r2SCAN predicts that trigonal AlY3Zn2 (P-3m1) has a unit cell volume of 275.9 Å³ and a number of formula units Z of 2.
MACE-MPA-0 (machine-learned potential) predicts that monoclinic IMnSbSe2 (C2/m) has a cell volume of 563.3 Å³, a number of atoms in the cell of 20 and a volume per atom of 28.17 Å³.
r2SCAN+D3(BJ) gives trigonal ordered SiSe1.75S0.25 (P3m1) a conventional cell volume (12 atoms) of 252.9 Å³ and a volume per atom of 21.08 Å³.
r2SCAN+SOC predicts that tetragonal GeSY (P4/nmm) has a unit-cell volume (Z = 2) of 125.6 Å³ and a volume per atom of 20.93 Å³.